neodymium phosphate (NdPO4) (P2_1/c) | r2SCANh (remark: of the electrons alone, at long wavelengths) | index of refraction (n): 1.79 | birefringence Δn: 0.0663; vs observed: refractive index = 1.86 (monazite, at 589 nm, greatest principal value, natural mineral)
rubidium chromium fluoride (Rb3CrF7) (P4/mbm) | r2SCAN+U and HSE06 | static εr: 8.0
NdTeCl (P4/nmm) | r2SCAN | total magnetic moment per atom: 1.00 μ_B/atom
intermetallic V3W2Mo (Cmmm) | r2SCAN | interband contribution to ε2 at 3 eV: 19 | interband contribution to ε2 at 5 eV: 18